Compound  Symmetry  Method  Remark  Result
tetragonal ZnAu2LaSi  I-4m2, tetragonal  r²SCAN+SOC  -  unit-cell volume (10 atoms) 202.0 Å³
Sc3CuSiSe7  P63  PBEsol  -  unit cell volume 487.6 Å³; number of atoms in the cell 24; volume per atom 20.32 Å³
rhombohedral In2TeSe  R3m, rhombohedral  PET-OMAD-S+D3(BJ) (machine-learned potential)  -  volume of the conventional unit cell (hexagonal axes) 358.2 Å³; number of formula units Z 3
orthorhombic Ag2GeS3  Cmc21, orthorhombic  optB86b-vdW  -  cell volume (Z = 4) 534.2 Å³
monoclinic Ru2TaHfO8  C2/m, monoclinic  PBEsol  doubtful  unit cell volume (24 atoms) 270.0 Å³
Sr2Mo2NO5  P4/mmm  r²SCAN+rVV10  -  unit cell volume (Z = 1) 123.9 Å³; volume per atom 12.39 Å³
cubic ZnPd7  Fm-3m, cubic  r2SCAN  -  unit-cell volume (Z = 4) 470.8 Å³; volume per atom 14.71 Å³
Cd3ZnS2Te2  R3m  MACE-MPA-0 (machine-learned potential)  -  unit-cell volume (hexagonal axes, 24 atoms) 709.2 Å³
monoclinic TaAlO4  P2/c, monoclinic  r2SCAN  -  conventional cell volume 120.5 Å³; number of atoms in the cell 12
monoclinic Mn2Ti7  C2/m, monoclinic  r2SCAN  -  conventional cell volume (Z = 2) 278.0 Å³
Ca2H3F  Pmc21  SevenNet-l3i5+D3(BJ) (machine-learned potential)  -  unit cell volume (Z = 2) 143.9 Å³
orthorhombic ZrGe2SiO8  Immm, orthorhombic  rigid-ion Morse (force field)  -  volume of the unit cell (24 atoms) 242.0 Å³; volume per atom 10.08 Å³
rhombohedral Ag4SrSb2  R-3m, rhombohedral  HSE06  -  unit cell volume (hexagonal axes, Z = 3) 499.4 Å³
monoclinic Sn2SiGe5C2  Cm, monoclinic  PBEsol  -  volume of the conventional unit cell 389.0 Å³; number of formula units Z 2
tetragonal GaZnPdRh  P4mm, tetragonal  r²SCAN+rVV10  -  cell volume V 54.37 Å³; number of atoms in the cell 4
orthorhombic GaLaCa2N  Cmmm, orthorhombic  PET-MAD-S 1.6 (machine-learned potential)  -  conventional cell volume 237.0 Å³; number of atoms in the cell 10
orthorhombic Na4Rb2AsP  Pmm2, orthorhombic  PBEsol  -  volume of the unit cell 241.7 Å³; number of formula units Z 1
hexagonal Al9Nb2Zr4Mg2Sc2  P-6m2, hexagonal  r2SCAN  -  volume of the conventional unit cell (19 atoms) 351.1 Å³
Pb3ZnS2Se2  R3m  PET-MAD-S 1.6 (machine-learned potential)  -  volume of the unit cell (hexagonal axes) 616.8 Å³; number of atoms in the cell 24
rhombohedral Zn3Hg2Se3Te2  R3m, rhombohedral  PBEsol  -  unit cell volume (hexagonal axes) 814.3 Å³; number of formula units Z 3; volume per atom 27.14 Å³
Cr2MnFe2B2  Cmmm  r2SCAN  -  unit cell volume (14 atoms) 139.4 Å³
trigonal AlScP2  P3m1, trigonal  r2SCAN  -  unit-cell volume 80.84 Å³; number of formula units Z 1
chalcopyrite InAgSe2  I-42d, tetragonal  PBE  -  unit cell volume (16 atoms) 463.5 Å³
cubic CuBaAs  P213, cubic  PBEsol  -  conventional cell volume (Z = 4) 290.0 Å³